DFT results

Q: What does DFT-PBEsol give for TaNbCo3Ag (R3m)?
A: The unit cell volume (hexagonal axes, Z = 3) is 242.1 Å³.

Q: What does DFT-r2SCAN give for Sc2MoRh5B2 (P4/mbm)?
A: The unit cell volume is 271.0 Å³ and the number of atoms in the cell is 20.